Computed values

r2SCAN run on orthorhombic K2Ca2CuO2(CO3)2 [Fmmm, no. 69] finished: conventional cell volume = 792.0 Å³, number of atoms in the cell = 60
r2SCAN run on ThRh3 [Pm-3m] finished: unit-cell volume (Z = 1) = 69.04 Å³
MACE-MPA-0+D3(BJ) (machine-learned potential) run on LiH2OCl [Cmcm] finished: conventional cell volume = 455.7 Å³, number of formula units Z = 8
r2SCAN run on tetragonal ScPd7Ga2 [I4/mmm, no. 139] finished: volume of the unit cell (Z = 2) = 321.0 Å³
PBE+D3(BJ) run on monoclinic AlNbAs2Br2 [P2/m, no. 10] finished: cell volume (6 atoms) = 132.0 Å³
MACE-MPA-0 (machine-learned potential) run on rhombohedral RbNaTlBi [R3m, no. 160] finished: conventional cell volume (hexagonal axes) = 505.0 Å³, number of atoms in the cell = 12
PET-OMAD-S (machine-learned potential) run on tetragonal Ti2NbN3 [I4/mmm, no. 139] finished: unit cell volume = 116.9 Å³, number of atoms in the cell = 12
N12 run on tetragonal ordered CsMgAs0.5Sb0.5 [P4mm, no. 99] finished: conventional cell volume = 200.3 Å³, number of atoms in the cell = 6, volume per atom = 33.38 Å³
BEEF-vdW run on rhombohedral Ag2IrCl6 [R-3, no. 148] finished: cell volume V (hexagonal axes, 27 atoms) = 687.5 Å³
PBEsol run on orthorhombic Li2GeO3 [Cmc21, no. 36] finished: unit cell volume = 254.9 Å³, number of atoms in the cell = 24
MACE-MPA-0 (machine-learned potential) run on BaReO3 [P63mc] (remark: doubtful: it relaxed to a cell whose proportions differ from the given one's by over 8%) finished: unit cell volume = 151.7 Å³, number of atoms in the cell = 10
CAM-B3LYP run on rhombohedral LuScB2O6 [R-3, no. 148] finished: volume of the conventional unit cell (hexagonal axes) = 320.7 Å³, number of formula units Z = 3, volume per atom = 10.69 Å³